Calculated properties

yttrium tritelluride (Cmcm, #63) was studied in vdW-DF-cx, where its V/N equals 29.3 Å³/atom.
ZnCrF6 (R-3, #148) was studied in PBEsol, where its min. optical phonon freq. at Γ (imag. as negative) equals 110.8 cm⁻¹.
Within r2SCAN, Zr6Pd2O (P21/c, #14) is found to have a 4d orbital population per Zr atom (occupied states) of 2.9, a barycentre of the filled part of the Zr 4d band referenced to the Fermi energy of -1.74 eV, a 4d orbital population per Pd atom (occupied states) of 9.1, a barycentre of the filled part of the Pd 4d band referenced to the Fermi energy of -4.22 eV, a 2p orbital population per O atom (occupied states) of 4.9 and a barycentre of the filled part of the O 2p band referenced to the Fermi energy of -6.78 eV.
LaNi2SnAs (P4/nmm) was studied in HSE06, where its computed E_gap equals 0.00 eV.
CuIn2 (Fm-3m, #225) was studied in r2SCAN, where its bulk modulus equals 70 GPa.
Neutral rhodium on the zinc site in Sc2Rh5ZnB2 (P4/mbm, #127) (40-atom supercell, referenced to the pure elements) was studied in SevenNet-l3i5 (machine-learned potential), where its defect formation energy equals 1.39 eV.
Sc2HfTe4 (C2/m, #12) was studied in r²SCAN+rVV10, where its ε_2^inter(0.5 eV) equals 33, its ε_2^inter(0.75 eV) equals 25, its ε_2^inter(1 eV) equals 17, its ε_2^inter(1.25 eV) equals 10, its ε_2^inter(1.5 eV) equals 6.8 and its ε_2^inter(2 eV) equals 6.6.
Within r2SCAN, a neutral vacancy on the silicon sublattice in Ir3Si4 (Pnma, #62) (Wyckoff position 4c at (0.45, 0.25, 0.97), Si-rich limit) is found to have a formation energy of the unrelaxed defect of 3.04 eV and a net moment change of 0.0 μ_B.